First-principles data

Formula	Space group	Theory	Result
Ge	P4<sub>3</sub>2<sub>1</sub>2	Tersoff (force field)	unit cell volume 261.4 Å³; number of atoms in the cell 12
Hf1 Pd3	Pm-3m	MACE-MPA-0 (machine-learned potential)	volume of the unit cell (Z = 1) 64.41 Å³; volume per atom 16.10 Å³